Formula & Functional & Static dielectric constant \\
\hline
cubic KSF & r²SCAN & 5.0 \\